{"formula": "O-La-Al glass (20 at.% La and 20 at.% Al, balance O)", "case": "Ti interstitial (Tiᵢ), mean over sites", "xc": "HSE", "remark": "this method missed its lab check; a learned potential made the glass", "vertical (Franck–Condon) +4 → +3 transition level above the VBM [eV]": 4.27, "vertical charge transition level below the CBM, charge +4 to +3 [eV]": 1.00, "vertical (Franck–Condon) +3 → +4 transition level above the VBM [eV]": 1.15, "vertical charge transition level below the CBM, charge +3 to +4 [eV]": 4.12, "vertical (Franck–Condon) +2 → +3 transition level above the VBM [eV]": 2.13, "vertical charge transition level below the CBM, charge +2 to +3 [eV]": 3.14}